First-principles data

| Crystal | Symmetry | Case | Theory | Remark | Result |
|---|---|---|---|---|---|
| CaZnAl | Pnma | - | DFT (r2SCAN) | - | colour parameter L* 84; a* coordinate in CIELAB color space -2; CIE b* 4; chroma C* 4 |
| Y2Co3Ga4 | Fmmm | - | DFT (r2SCAN) | - | N(EF) 0.51 per eV per atom |
| C10H20ClNO3 | Cc | - | r2SCAN+rVV10 | - | E_hull 129 meV per atom; cohesive energy Ec 4.32 eV per atom; density 1.41 g cm⁻³ |
| BaSr(O2)2 | Cmmm | - | r2SCAN+rVV10 | - | elongation of the Wulff polyhedron 1.05; flatness of the equilibrium crystal shape 1.364; fraction of the Wulff shape covered by the predominant {hkl} family 41 %; area-weighted mean surface energy from the Wulff construction 0.56 J/m^2; energy of formation of a 5 nm nanocrystal -2.051 eV per atom; sphericity of the equilibrium crystal shape 0.80 |
| olivine-type LiNiPO4 | - | - | r2SCAN+U | - | effective hole mass parallel to a 3.2 m_0; effective hole mass parallel to b 6.6 m_0; hole mass parallel to the c-axis 49 m_0 |
| Pt5S4Se6 | P3m1 | neutral interstitial Li atom (Li(i)), relative to the pure elements, supercell of 60 atoms | r2SCAN+D3(BJ) | - | energy of formation -1.2 eV |
| Fr3IO5 | Cmcm | - | DFT (r2SCAN) | - | avg. Bader vol. (Fr) 38.2 Å^3; avg. Bader vol. (I) 10.9 Å^3; avg. Bader vol. (O) 17.1 Å^3 |
| Zr2Ir3PtSi4 | P-4m2 | neutral Ir antisite on the Zr site (Ir(Zr)), 40-atom supercell | vdW-DF2 | - | electronic density of states near the Fermi level (within about 0.4 eV) 0.438 states/eV per atom |
| Zr2Be17 | R-3m | - | DFT (r2SCAN) | - | incompressibility 131 GPa |
| UHCl2 | P6_3/mmc | - | r2SCAN+rVV10 | - | ab-plane hole mass 18 m_0 |
| CsHS2O6F2 | C2/c | - | DFT (r2SCAN) | has imaginary modes | phonon ω_min (imaginary modes negative) -299 cm⁻¹; highest lattice vibrational frequency 1511 cm⁻¹; highest LO phonon frequency at Γ 1511 cm⁻¹ |
| CaPdAgGe2 | I-4m2 | - | DFT (r2SCAN) | metallic, and in good metals electrons carry most of the heat | bulk/shear modulus ratio 2.78; longitudinal elastic wave velocity (vl) 4.35 km s⁻¹; S-wave velocity VS 2.15 km s⁻¹; average acoustic velocity 2.41 km s⁻¹; Debye temperature TD 267 K; κ_min 0.66 W m⁻¹ K⁻¹ |
| Gd4Zr3O12 | P1 | - | DFT (r2SCAN) | - | F_vib including zero-point energy at 50 K 60 meV per atom; F_vib including zero-point energy at 100 K 58 meV per atom; F_vib including zero-point energy at 200 K 49 meV per atom; F_vib including zero-point energy at 298 K 31 meV per atom; F_vib including zero-point energy at 600 K -61 meV per atom; F_vib including zero-point energy at 1000 K -239 meV per atom |
| Nd3FeGaS7 | P6_3 | - | DFT (r2SCAN) | - | largest sphere-integrated spin magnetic moment (4f moments omitted) 3.36 μB; mean spin splitting ⟨ΔEs⟩ of the filled bands (topmost 1 eV) 0.015 eV; average spin splitting within 1 eV above the conduction band minimum 0.008 eV; energy of the lowest competing magnetic order relative to the lowest altermagnetic order 0.0 meV per magnetic atom |
| BSe | R3m | - | r2SCAN+rVV10 shifted to the HSE06 gap | - | no(589 nm) 2.79; n (E ∥ c, λ = 589 nm) 2.34 |
| Y5Sn3 | I4/mcm | (101) surface, 13.5 Å film | MS-B86bl | - | electronic density of states near the Fermi level (within about 0.2 eV) 1.052 states/eV per atom |
| MgV2O4 | P1 | - | r2SCAN+U | - | VBM offset between the two spin channels 0.10 eV; spin splitting between the conduction band edges 0.02 eV |
| LaP3O9·3H2O | P-6 | - | DFT (r2SCAN) | - | stiffness matrix element C11 63.8 GPa; stiffness matrix element C12 9.1 GPa; stiffness matrix element C13 40.7 GPa; stiffness matrix element C33 145 GPa; stiffness matrix element C44 13.1 GPa |
| Cr3B7O13I boracite | - | - | hybrid DFT (HSE06) | - | magnitude of the largest Cr magnetic moment within atomic spheres 3.17 μB |
| Rb2SrCaAs2 | P-4m2 | - | r2SCAN+rVV10 shifted to the HSE06 gap | - | long-wavelength index of refraction 2.37; clamped-ion dielectric permittivity ε(∞) 5.60; n(589 nm) 2.75; birefringence in the long-wavelength limit 0.029; birefringence Δn at 589 nm 0.031; optical absorption edge at 1 μm⁻¹ (direct transitions only) 2.25 eV |
| KLiThTe3 | Cmcm | - | r2SCAN+rVV10 | - | avg. Bader vol. (K) 23.0 Å^3; avg. Bader vol. (Li) 3.8 Å^3; avg. Bader vol. (Th) 24.0 Å^3; avg. Bader vol. (Te) 51.0 Å^3 |
| TaSe5 | Cmcm | - | r2SCAN+D3(BJ)-ATM | - | electronic density of states near the Fermi level (within about 0.4 eV) 0.332 states/eV per atom |
| MnCrNbO6 | P42nm | - | r2SCAN+U | - | shear modulus 115 GPa; Young's modulus 295 GPa; lateral contraction ratio ν 0.29; density 5.29 g cm⁻³; hydrostatic bulk modulus 230 GPa; universal anisotropy factor AU 1.7 |
| Sb2O3F3 | R32 | - | r2SCAN+rVV10, from the Fermi surface | - | average plasma frequency 2.33 eV |